First-principles data

According to r2SCAN meta-GGA, AuAl (#11) has an Au 5d orbital occupancy per atom of 9.6, a barycentre of the filled part of the Au 5d band referenced to the Fermi energy of -5.81 eV, an Al 3p orbital occupancy per atom of 2.3 and a barycentre of the filled part of the Al 3p band referenced to the Fermi energy of -4.38 eV.